Calculated properties

BaGe2O5 (Cmce) was studied in r2SCAN+rVV10, where its G-modulus equals 67 GPa and its modulus of elasticity in tension equals 171 GPa.

orthorhombic LaTiO3 (Pnma) was studied in r2SCAN+U, where its G-modulus equals 65.5 GPa, its modulus of elasticity in tension equals 174 GPa, its Poisson ratio (ν) equals 0.33, its crystal density equals 6.18 g/cm³, its bulk modulus under hydrostatic loading equals 165 GPa and its universal anisotropy index A^U equals 0.56.

Within r2SCAN+rVV10, triclinic BiInTa₂O₈ (P1̄) is found to have a G-modulus of 72 GPa and a modulus of elasticity in tension of 186 GPa.

tetragonal FeIrAl₂ (I4/mmm) was studied in r2SCAN, where its G-modulus equals 121 GPa, its modulus of elasticity in tension equals 302 GPa, its Poisson ratio (ν) equals 0.25, its crystal density equals 9.80 g/cm³, its bulk modulus under hydrostatic loading equals 199 GPa and its universal anisotropy index A^U equals 0.33.

orthorhombic CoUS₃ (Pnma) was studied in r2SCAN, where its G-modulus equals 41.5 GPa, its modulus of elasticity in tension equals 107 GPa, its Poisson ratio (ν) equals 0.29, its crystal density equals 7.24 g/cm³, its bulk modulus under hydrostatic loading equals 80.8 GPa and its universal anisotropy index A^U equals 0.60.

Within r2SCAN+rVV10, trigonal As₂Te (P3̄m1) is found to have a G-modulus of 27.5 GPa, a modulus of elasticity in tension of 67.4 GPa, a Poisson ratio (ν) of 0.23, a crystal density of 6.16 g/cm³, a bulk modulus under hydrostatic loading of 31.7 GPa and a universal anisotropy index A^U of 3.7.

orthorhombic Mg₃AuZn₂ (Cmmm) was studied in r2SCAN, where its G-modulus equals 25.9 GPa, its modulus of elasticity in tension equals 68.8 GPa, its Poisson ratio (ν) equals 0.33, its crystal density equals 6.38 g/cm³, its bulk modulus under hydrostatic loading equals 67.2 GPa and its universal anisotropy index A^U equals 8.1.

tetragonal Ag₁₂Zn₃Sn (P4/mmm) was studied in r2SCAN, where its G-modulus equals 25.8 GPa, its modulus of elasticity in tension equals 71.2 GPa, its Poisson ratio (ν) equals 0.38, its crystal density equals 9.79 g/cm³, its bulk modulus under hydrostatic loading equals 99.6 GPa and its universal anisotropy index A^U equals 2.2.

Within r2SCAN+U, cubic K₂NiF₆ (Fm3̄m) is found to have a G-modulus of 13.0 GPa, a modulus of elasticity in tension of 33.4 GPa, a Poisson ratio (ν) of 0.28, a crystal density of 3.21 g/cm³, a bulk modulus under hydrostatic loading of 25.3 GPa and a universal anisotropy index A^U of 0.02.

orthorhombic Gd₆Co₂Al (Immm) was studied in r2SCAN, where its G-modulus equals 24.3 GPa, its modulus of elasticity in tension equals 62.4 GPa, its Poisson ratio (ν) equals 0.28, its crystal density equals 7.80 g/cm³, its bulk modulus under hydrostatic loading equals 47.2 GPa and its universal anisotropy index A^U equals 0.29.

Within r2SCAN+U, Ba2CoReO6 (Fm-3m) is found to have a G-modulus of 63 GPa and a modulus of elasticity in tension of 165 GPa.

Within r2SCAN, BaCa2PtO5 (Immm) is found to have a G-modulus of 72.4 GPa, a modulus of elasticity in tension of 183 GPa, a Poisson ratio (ν) of 0.27, a crystal density of 6.46 g/cm³, a bulk modulus under hydrostatic loading of 129 GPa and a universal anisotropy index A^U of 0.91.